Q: What does r2SCAN+rVV10 give for non-crystalline Si$_{78}$N$_{17}$O$_{5}$ (mass density 2.291 g cm⁻³) (remark: a learned potential made the glass)?
A: The glass-limit thermal conductivity at 300 K from Cahill's formula is 1.1 W/m·K, the high-temperature amorphous limit of thermal conductivity (Cahill–Pohl) is 1.4 W/m·K, the speed of sound (longitudinal) is 7.63 km/s and the transverse acoustic velocity is 4.60 km/s.

Task: estimate the r²SCAN result for Ga$_{6}$RuSr$_{2}$ [P$\bar{3}$m1, trigonal].
Answer: magnitude of e²qQ/h at the Ru site 6.93 MHz, frequency of the uppermost Ru NQR line 2.08 MHz, electric field gradient V$_{zz}$ at Ga -8.91 ×10²¹ V/m², η$_{Q}$(Ga) 0.12, magnitude of e²qQ/h at the Ga site 36.8 MHz and frequency of the uppermost Ga NQR line 18.5 MHz

Q: What does r2SCAN + spin-orbit coupling give for n-type carriers in MgCaSrAs$_{2}$ [Cmc2$_{1}$, orthorhombic]?
A: The Seebeck coefficient at 900 K and a carrier concentration of 1e+18 cm⁻³ is -548 uV/K, the Seebeck coefficient at 900 K and a carrier concentration of 1e+19 cm⁻³ is -352 uV/K, the Seebeck coefficient at 900 K and a carrier concentration of 1e+20 cm⁻³ is -174 uV/K and the Seebeck coefficient at 900 K and a carrier concentration of 1e+21 cm⁻³ is -75 uV/K.

Task: estimate the sX-LDA result for a (010) slab of Sr$_{3}$As$_{2}$ (tristrontium diarsenide) [Immm, orthorhombic] (11.9 Å thin film).
Answer: CBM depth below vacuum 2.9 eV

Q: What does r2SCAN+rVV10 give for a hole trapped by its own lattice distortion in Ga$_{2}$TeS$_{2}$ [Cc, monoclinic] (remark: no self-trapped carrier was found)?
A: The polaron stabilization energy is 0.00 eV.

Q: What does r2SCAN with HSE06 band edges give for a hydrogen interstitial defect (H$_{\mathrm{i}}$) in UTm$_{6}$O$_{12}$ [R$\bar{3}$, rhombohedral] (remark: further charges may be stable)?
A: The no. of unpaired e⁻ (charge +1) is 0.00 and the no. of unpaired e⁻ (charge 0) is 1.

Task: estimate the HISS result for a (11$\bar{2}$0) slab of KBr$_{3}$ (potassium tribromide) [R$\bar{3}$m, rhombohedral] (10.6 Å thin film).
Answer: surface IP 7.5 eV

Q: What does r2SCAN with HSE06 band edges give for Se on As's site in ZnAlAsSe [R3m]?
A: The (+/0) CTL above the VBM is 2.40 eV and the (+/0) CTL below the CBM is 0.02 eV.